DFT results

Ti8C4O3 in C2/m | DFT (r2SCAN) | atomic volume 11 Å^3/atom
AlBN2 in Pmn21, external pressure of 4 GPa | DFT (r2SCAN) | atomic volume 8 Å^3/atom
La2Rh4AuAs3 in P-4m2 | DFT (r2SCAN) | atomic volume 19 Å^3/atom
Sr3Nb2O7 in I4/mmm | DFT (r2SCAN) | atomic volume 14 Å^3/atom